| Compound | Symmetry | Method | Result |
|---|---|---|---|
| Ba2InAlTe5 | Cmc21 | r²SCAN+rVV10 | stiffness coefficient c44 13.4 GPa; stiffness coefficient c55 21.1 GPa; stiffness coefficient c66 18.9 GPa |
| HfTi3 | Cmcm | r²SCAN | stiffness coefficient c11 187 GPa; stiffness coefficient c12 81.8 GPa; stiffness coefficient c13 73.8 GPa; stiffness coefficient c22 185 GPa; stiffness coefficient c23 71.9 GPa; stiffness coefficient c33 195 GPa |